Calculated properties

We ran LDA on Al3P2N (P3m1) and found that its lowest optical phonon at the zone centre (negative if imaginary) is 88.18 cm⁻¹.

When Sr2NbO3N (Cmc21) is calculated with r²SCAN, the volume is 14.8 Å³ per atom.

We ran r2SCAN+rVV10 on MgTiBr6 (R-3) and found that its volume is 26.5 Å³ per atom.

When BeCl2 (P-43n) is calculated with r2SCAN0, the calculated least direct gap is 9.14 eV, the density is 1.70 g/cm³ and the energy above competing phases is 21 meV/atom. Measurements on BeCl2 (α' (metastable, orthorhombic body-centred, SiS2 type), Ibam) find a density of 1.899 g/cm³.

When C15 ZrV2 is calculated with PBE, the calculated band gap is 0.00 eV. As measured, it has a band gap of 0 eV (a metal, no gap).

We ran PET-MAD, by classical dynamics on YRu2B2 (Fddd) (temperature: 1200) and found that its mean linear thermal expansion from 300 K to 1200 K in dynamics under a universal potential is 7.9 10⁻⁶/K.

When RhIrZn2 (R-3m) is calculated with r²SCAN, the shear modulus is 88 GPa and the Young's modulus is 233 GPa.

When ZrSn3S8 (C2/m) is calculated with MACE-MPA-0+D3(BJ) (machine-learned potential), the shear modulus (Hill average) is 25.91 GPa, the Young's modulus (Hill average) is 65.55 GPa and the Poisson's ratio (Hill average) is 0.265.